{"compound": "K₃NpSb₂Te₆", "space_group": "C2/m", "system": "121Sb Mössbauer spectrum", "method": "r2SCAN+rVV10", "isomeric shift of Sb referred to InSb [mm/s]": -7.26, "Sb Mössbauer quadrupole coupling constant e²qQ [mm/s]": 0.95, "Sb-site V_zz [×10²¹ V/m²]": -2.18, "(V_xx − V_yy)/V_zz at the Sb site": 0.04}
{"compound": "CN", "space_group": "Pnnm", "system": "(010) surface, 7.9 Å film", "method": "BLYP+D3(BJ)", "remark": "doubtful", "workfunction [eV]": 3.96}
{"compound": "Ba4Sn3SiGe4", "space_group": "P1", "method": "PET-OMat-S (machine-learned potential)", "volume per atom [Å^3/atom]": 31.4}
{"compound": "alpha-N₃Na", "method": "r2SCAN", "elastic constant C46 [GPa]": -0.2}
{"compound": "Rb₂ThF₆ (rubidium thorium fluoride)", "space_group": "P6̄2m", "system": "temperature: 300 K", "method": "r2SCAN", "v_median of heat carriers along the axis of smallest κ [km s⁻¹]": 1.4, "median phonon scattering time for heat-carrying modes in the direction of poorest heat conduction [ps]": 7.9}
{"compound": "Cs3Ce2AcSe6", "space_group": "C2/m", "method": "r2SCAN+rVV10", "computed min. direct gap [eV]": 1.03, "computed band gap including spin-orbit coupling [eV]": 0.99}
{"compound": "V₃N₂ (vanadium nitride)", "space_group": "R3̄c", "method": "r2SCAN", "closest V–N contact distance [Å]": 1.96}
{"compound": "Ca₂F₈Si", "space_group": "C2/m", "system": "constrained to the Sr₂SiF₈ lattice", "method": "HSE06+BSE", "E_b^exc of the direct-exciton ground state [eV]": 1.710, "n_BSE(589 nm)": 1.488}
{"compound": "Yb₂FeAl₃ intermetallic", "space_group": "R3̄m", "method": "r2SCAN", "absorptive part of the interband relative permittivity at 3 eV": 11, "absorptive part of the interband relative permittivity at 5 eV": 8.0}
{"compound": "half-Heusler PtSbY", "method": "HSE06+SOC", "σ/τ at zero doping and T = 300 K [×10¹⁸ per Ω m s]": 1.3e-05, "σ/τ at zero doping and T = 600 K [×10¹⁸ per Ω m s]": 0.018, "σ/τ at zero doping and T = 900 K [×10¹⁸ per Ω m s]": 0.26}
{"compound": "Al₂FeMnRh₂Ti₂", "space_group": "P4̄m2", "system": "neutral Rh monovacancy (site 1 of 2), 32-atom supercell", "method": "r2SCAN", "remark": "doubtful", "DOS near E_F (about ±0.4 eV) [states/eV per atom]": 0.522, "electron spin polarization in an energy window around E_F [%]": -36.03, "total magnetization of the cell [μB]": 8.032, "max. atomic spin moment m_s [μB]": 2.648}
{"compound": "KLaCdBr₆ (potassium lanthanum cadmium bromide)", "space_group": "P3̄1c", "method": "r2SCAN+rVV10", "E_hull [meV per atom]": 71, "atomization energy per atom [eV per atom]": 3.47, "ρ [g/cm³]": 3.97}
{"compound": "SiO₂-doped HfO₂ glass (5 mol% SiO₂)", "method": "r2SCAN+rVV10", "remark": "a learned potential made the glass", "minimum thermal conductivity κ_min at 300 K from the Cahill model [W/mK]": 0.87, "glass-limit thermal conductivity from Cahill's formula for T ≫ Θ_D [W/mK]": 0.95, "P-wave velocity V_P [km s⁻¹]": 4.53, "v_T [km s⁻¹]": 2.34}
{"compound": "BiSnSe₃ (bismuth tin selenide)", "space_group": "P2₁/m", "method": "r2SCAN+rVV10", "density of states at the Fermi level [per eV per atom]": 0.32}
{"compound": "ordered Be₂GaGe₁.₅Si₀.₅N₅", "space_group": "C2", "system": "(111̄) face", "method": "r2SCAN", "remark": "may be polar", "surface energy σ [J/m²]": 2.55}
{"compound": "pyrochlore Ir₂O₇Y₂", "method": "r2SCAN", "cohesive energy E_c including the spin-orbit interaction [eV per atom]": 6.04}
{"compound": "Mn2CrGa", "space_group": "P4/mmm", "method": "r2SCAN", "real dielectric function ε_1(633 nm)": -1.1, "absorptive part ε_2 of the complex permittivity for 633 nm light": 15}
{"compound": "LiNb₃O₈ (lithium niobium oxide)", "space_group": "Cmcm", "method": "r2SCAN", "static dielectric constant ε_0": 15.9, "expt.": "LiNb3O8 (P21/c): static permittivity 34"}
{"compound": "ZrB₁₂ (zirconium boride)", "space_group": "Fm3̄m", "system": "(001) face, film 3.7 angstroms in thickness", "method": "optB88-vdW", "workfunction [eV]": 6.10}
{"compound": "C₆H₆N₄", "space_group": "P2₁/c", "method": "r2SCAN+rVV10", "K_0 [GPa]": 17}
{"compound": "amorphous MgAl2O4", "system": "interstitial C, mean over sites", "method": "HSE06", "remark": "this method missed its lab check; a learned potential made the glass", "ε_vert(-3→-2) − E_VBM [eV]": 2.27, "energy separation from the vertical -3 → -2 level up to the conduction band edge [eV]": 2.90}
{"compound": "La₂O₃-SiO₂-BaO glass (molar ratio 37.9:49.7:12.4)", "method": "r2SCAN with HSE06's shift", "remark": "a learned potential made the glass", "computed Tauc optical gap [eV]": 5.691, "n (λ = 633 nm)": 1.869}
{"compound": "NaCuSe (sodium copper selenide)", "space_group": "Cmme", "method": "PBEsol", "a-axis length [Å]": 6.847, "unit-cell parameter b [Å]": 8.539, "unit-cell parameter c [Å]": 4.982, "ρ [g/cm³]": 3.774, "mean NN distance [Å]": 2.475, "d_min(Cu–first shell) [Å]": 2.250}
{"compound": "Au3Ga2Bi2", "space_group": "C2/m", "method": "r2SCAN", "reflectance at 450 nm [%]": 63, "reflectance at 550 nm [%]": 63, "reflectance at 633 nm [%]": 67, "reflectance at 650 nm [%]": 67}
{"compound": "Ca2ScPt2", "space_group": "C2/c", "method": "r2SCAN", "elastic constant C44 [GPa]": 26.3, "elastic constant C55 [GPa]": 28.1, "elastic constant C66 [GPa]": 28.2, "elastic constant C15 [GPa]": -19.0, "elastic constant C25 [GPa]": -2.8, "elastic constant C35 [GPa]": 0.4}
{"compound": "rock-salt FRb", "method": "r2SCAN", "elastic constant C11 [GPa]": 65.1, "elastic constant C12 [GPa]": 13.1, "elastic constant C44 [GPa]": 9.2, "expt.": "C11 57 GPa (rock salt, single crystal), C12 13.95 GPa (300 K), C44 9.1 GPa (rock salt, single crystal)"}
{"compound": "RhF₃ (rhodium fluoride)", "space_group": "R3̄c", "system": "O on the F site", "method": "r2SCAN with HSE06 band edges", "E(0/-) - E_VBM [eV]": 2.59, "E_CBM - E(0/-) [eV]": 0.56}
{"compound": "Pd₃Bi₂As (palladium bismuth arsenide)", "space_group": "Cmc2₁", "method": "r2SCAN", "reflectance at 450 nm [%]": 60, "reflectance at 550 nm [%]": 64, "reflectance at 633 nm [%]": 64, "reflectance at 650 nm [%]": 65}
{"compound": "Cu₂Au₃Zn intermetallic", "space_group": "Cmmm", "method": "r2SCAN", "number of electrons in occupied 3d states per Cu atom": 9.8, "barycentre of the filled part of the Cu 3d band referenced to the Fermi energy [eV]": -2.57, "number of electrons in occupied 5d states per Au atom": 9.8, "barycentre of the filled part of the Au 5d band referenced to the Fermi energy [eV]": -4.93, "number of electrons in occupied 3d states per Zn atom": 10, "barycentre of the filled part of the Zn 3d band referenced to the Fermi energy [eV]": -7.84}
{"compound": "CeNdBr₅ (cerium neodymium bromide)", "space_group": "P2₁/m", "method": "r2SCAN+rVV10 shifted to the HSE06 gap", "n(589 nm) at 21° from c": 2.17, "refractive index at 589 nm in a direction 31° from the a axis": 2.20, "refractive index at 589 nm for light polarized at 35° to b": 2.45}
{"compound": "Sc₂FeIr₅B₂ (scandium iron iridium boride)", "space_group": "P4/mbm", "method": "r2SCAN", "local magnetic moment on Fe [μB]": 3.40}
{"compound": "CsRbSnS₃ (cesium rubidium tin sulfide)", "space_group": "C2/m", "method": "r2SCAN+rVV10", "E_hull [meV per atom]": 0.0, "atomization energy per atom [eV per atom]": 3.53, "ρ [g/cm³]": 3.55, "formation energy with SOC [eV per atom]": -1.141}